DFT results

9R-BaRuO$_3$ (R$\bar{3}$m, #166)
functional: r2SCAN
calculated band gap E$_g$: 0.0 eV

orthorhombic Sr$_3$VBr$_8$ (C222, #21)
functional: r2SCAN+U+rVV10
width of the fully spin-polarized energy window below the VBM: 1.54 eV
energy separation between the spin-up and spin-down conduction band minima: 0.46 eV

monoclinic MgHgSe$_2$ (Cm, #8)
functional: r2SCAN+rVV10
energy spacing of the two uppermost valence bands: 0.02 eV

tetragonal CaRu$_2$GeAs (I4mm, #107), at the lattice parameters of SrRu$_2$GeAs
functional: optB86b-vdW
density of electronic states g(E) within roughly 0.2 eV on either side of the Fermi level: 0.589 states/eV per atom